First-principles data

trigonal F6PtZn (space group P-31c) was studied in SevenNet-0 (machine-learned potential), where its formation energy from the elements equals -1.66 eV atom⁻¹. Within r2SCAN+rVV10, Ti30Si3.3O66.7 glass (remark: a learned potential made the glass) is found to have a Cahill minimum lattice thermal conductivity at 300 K of 1.2 W/(m·K), a high-T Cahill-Watson-Pohl minimum thermal conductivity of 1.5 W/(m·K), a compressional wave velocity of 6.50 km s⁻¹ and a transverse sound velocity v_t of 3.53 km s⁻¹. Within r2SCANh, InAl2As3 (space group Cc) is found to have a computed minimum direct energy gap of 2.22 eV, a computed E_g^SOC of 2.12 eV, a calculated density of 4.47 g cm⁻³ and an energy relative to competing phases of 5 meV/atom. Within r2SCAN + SOC, monoclinic O7Rb2U2 (space group P2_1/c) is found to have a VB spin splitting of 0.00 meV, a valence-band spin-splitting coefficient α of 0.00 eV Å, a spin-orbit-induced spin splitting in the conduction band of 0.00 meV and a conduction-band spin-splitting constant α of 0.00 eV Å. Within r2SCAN, monoclinic C6CuFeK2N6 (space group C2/m) is found to have a Cu quadrupolar coupling constant C_Q (absolute value) of 85.0 MHz, a highest nuclear quadrupole resonance frequency of copper of 42.5 MHz, a zz component of the Fe electric-field-gradient tensor in its principal axis system of 0.79 ×10²¹ V/m² and a Fe-site field-gradient asymmetry parameter of 0.59. Within r2SCAN+rVV10, the CoSi2(111)/Li2CeN2(0001) interface is found to have a d_min (film–substrate) of 1.87 Å and a potential step due to the interface dipole of 3.58 eV. The Zn–Zn complex (Zn_Ga–Zn_Ga) in cubic AsGa was studied in HSE06, where its net spin moment at charge -1 equals 1 μ_B and its net spin moment at charge -2 equals 0 μ_B. orthorhombic Ge2N3Rb (space group Cmc2_1) was studied in r2SCAN + SOC, where its VB spin splitting equals 0.00 meV and its spin-orbit-induced spin splitting in the conduction band equals 0.00 meV. tetragonal Au3RhSn4Sr2 (space group P-4m2) was studied in r2SCAN, where its ε_1 at 633 nm equals -5.6 and its imaginary dielectric function ε_2(633 nm) equals 10. Within WC, a 2D form of S2Ta (uniaxial strain ε_yy = +1.2%, y in-plane and ⊥ shortest lattice vector) is found to have a computed bandgap of 0.00 eV. A missing B atom in alpha-B6O (18h position, fractional coordinates 0.16, 0.84, 0.14) was studied in r2SCAN with HSE06 band edges, where its zero-phonon line (ZPL) for hole capture at q = -1 equals 1.47 eV, its Franck–Condon shift for hole capture at charge -1 equals 0.31 eV, its ⟨ħω⟩ (h⁺ capture, initial q = -1) equals 94 meV, its lower bound on the Huang–Rhys factor S for hole capture in charge state -1 equals 3.3, its classical hole capture barrier (q = -1) equals 1.07 eV and its photoluminescence peak energy for radiative recombination of a valence-band hole with the defect in charge state -1 equals 1.16 eV. Within HSE06 + SOC, n-type carriers in orthorhombic B3Ge (space group Imma) is found to have a Seebeck coefficient α for a doping density of 1e+18/cm³ at 600 K of -618 uV/K, a Seebeck coefficient α for a doping density of 1e+19/cm³ at 600 K of -420 uV/K, a Seebeck coefficient α for a doping density of 1e+20/cm³ at 600 K of -226 uV/K and a Seebeck coefficient α for a doping density of 1e+21/cm³ at 600 K of -58 uV/K.